Computed values

Calculations on Na₃MnTi₂S₆ (P1̄, no. 2) with r2SCAN yield a [110] hole mass of 0.94 m_0 and a mh* at 9° from [11̄0] of 17 m_0.
Calculations on Tl3HoSc2Te6 (C2/m) with r²SCAN+rVV10 yield a hole effective mass mh* at 2° from the (001) normal of 0.13 m_0 and a hole effective mass perpendicular to that direction of 0.28 m_0.
With r2SCAN, we obtain for AgCrO₄ (P2₁/c, no. 14) a hole effective mass along the b axis of 8.6 m_0, a [101̄] hole mass of 11 m_0 and a hole effective mass at 23° from the normal to the bc plane of 21 m_0.
With r²SCAN+rVV10, we obtain for Cs2AgAuCl6 (I4/mmm) an in-plane (ab) hole effective mass of 0.50 m_0 and a c-axis hole mass mh,c of 0.46 m_0.
Calculations on Sr₅Ti₂N₆ (P1̄, no. 2) with r2SCAN yield a mh* at 3° from [11̄1] of 1.4 m_0, a mh* at 19° from [101̄] of 2.8 m_0 and a mh* at 14° from [111] of 5.9 m_0.
Calculations on Cs₆GaSb₃ (P2₁/m, no. 11) with r²SCAN+rVV10 yield a hole effective mass mh* at 4° from the (001) normal of 1.5 m_0, a hole effective mass along the b axis of 1.7 m_0 and a mh at 4° to [100] of 2.4 m_0.
Calculations on NaGeP (R3m, no. 160) with r²SCAN+rVV10 yield an in-plane (ab) hole effective mass of 3.9 m_0 and a c-axis hole mass mh,c of 0.16 m_0.
With r2SCAN, we obtain for LaHfNbO6 (P-31c) an in-plane (ab) hole effective mass of 2.6 m_0 and a c-axis hole mass mh,c of 1.8 m_0.
With r2SCAN, we obtain for Tl₂Cu₂US₄ (C2/m, no. 12) a hole effective mass along the b axis of 0.56 m_0 and a c-axis hole mass mh,c of 9.8 m_0.
With r²SCAN+rVV10, we obtain for Cs2LiAgSe2 (Ibam) a c-axis hole mass mh,c of 0.66 m_0, a mh* along a of 1.0 m_0 and a hole effective mass along the b axis of 6.0 m_0.
Calculations on NaGa₂PaCl₈ (P2/m, no. 10) with r²SCAN+rVV10 yield a hole band mass in a direction inclined at 13° to [001] of 3.2 m_0, a hole effective mass at 13° from the normal to the bc plane of 3.9 m_0 and a hole effective mass along the b axis of 7.1 m_0.
Calculations on AcGeSbO₆ (P3̄1c, no. 163) with r2SCAN yield an in-plane (ab) hole effective mass of 2.3 m_0 and a c-axis hole mass mh,c of 3.9 m_0.